At the rev-vdW-DF2 level, Zn2In2S5 in R3m shows a cell volume V (hexagonal axes, Z = 3) of 599.9 Å³ and a volume per atom of 22.22 Å³. At the DFT-PBE level, cubic Fe20Zn2AlC6 in Fm-3m, No. 225 shows a volume of the conventional unit cell (116 atoms) of 1161 Å³. At the DFT-r2SCAN level, rhombohedral Sr2BiSbO6 in R-3, No. 148 shows a unit-cell volume (hexagonal axes) of 444.0 Å³ and a number of formula units Z of 3. At the optB88-vdW level, cubic TiMo in Pm-3m, No. 221 shows a cell volume V (Z = 1) of 31.45 Å³. According to DFT-r2SCAN, tetragonal V4Zn5 in I4/mmm, No. 139 has a unit cell volume of 247.1 Å³, a number of atoms in the cell of 18 and a volume per atom of 13.73 Å³. According to DFT-PBEsol, cubic Pt2Cd3Ga in Pn-3m, No. 224 has a unit cell volume (Z = 2) of 244.3 Å³. At the WC level, tetragonal CuGa2AsTe2 in I-4m2, No. 119 shows a cell volume V (Z = 2) of 310.6 Å³ and a volume per atom of 25.88 Å³. According to EAM (force field), trigonal TiAl2 in P-3m1, No. 164 has a unit cell volume of 51.84 Å³ and a number of formula units Z of 1. According to PBE+U, orthorhombic V3CrO4F4 in Ama2, No. 40 has a unit cell volume of 551.5 Å³ and a number of formula units Z of 4. At the DFT-r2SCAN level, ScZr5N6 in C2/m shows a unit-cell volume of 286.3 Å³, a number of formula units Z of 2 and a volume per atom of 11.93 Å³. According to r2SCAN-L, orthorhombic MgTa2Se6 in Imm2, No. 44 has a unit-cell volume of 452.4 Å³ and a number of atoms in the cell of 18. At the r2SCAN+rVV10 level, monoclinic GeSi5 in C2, No. 5 shows a cell volume V (12 atoms) of 265.7 Å³ and a volume per atom of 22.14 Å³. At the MACE-MPA-0 (machine-learned potential) level, YAuOSe in P4/nmm shows a unit-cell volume (Z = 2) of 152.4 Å³ and a volume per atom of 19.05 Å³. At the vdW-DF2 level, tetragonal Ta7Ni in I4/mmm, No. 139 shows a unit-cell volume of 294.9 Å³ and a number of formula units Z of 2. According to DFT (LDA), In2GaSb3 in Imm2 has a unit cell volume (12 atoms) of 379.6 Å³ and a volume per atom of 31.63 Å³. According to r2SCAN+rVV10, triclinic AgCuCdGeSeS3 in P1, No. 1 has a unit cell volume (8 atoms) of 173.9 Å³. At the DFT-PBE level, orthorhombic NdMn2Fe2Zn2 in Pmn21, No. 31 shows a unit cell volume (Z = 2) of 226.9 Å³. At the r2SCAN+rVV10 level, monoclinic Na2PmHoSe4 in P2/m, No. 10 shows a cell volume (8 atoms) of 205.0 Å³. According to r2SCAN+rVV10, tetragonal K4Ru2OCl10 in I4/mmm, No. 139 has a unit cell volume of 837.1 Å³ and a number of formula units Z of 2. At the DFT-PBEsol level, ε-Ti2N shows a cell volume (Z = 2) of 72.20 Å³ and a volume per atom of 12.03 Å³. At the DFT-r2SCAN level, tetragonal W2ReTc in P42/mmc, No. 131 shows a unit cell volume (8 atoms) of 123.0 Å³. According to DFT-PBE, In2Te5 in I4/m has a unit cell volume of 517.1 Å³ and a number of atoms in the cell of 14. At the PET-OMAD-S (machine-learned potential) level, Na2TaNbO6 in R3 shows a unit cell volume (hexagonal axes) of 357.5 Å³ and a number of atoms in the cell of 30. At the DFT (LDA) level, tetragonal CuScO2 in P4/mmm, No. 123 shows a cell volume (4 atoms) of 39.70 Å³.